DFT results

Crystal; Space group; System; Functional; ΔHf (EF = E_VBM + Eg/2) [eV]
Cu2MgSiSe3S; Cm; Se on S's site, in the growth that favours it most; r²SCAN with HSE06 band edges; -0.04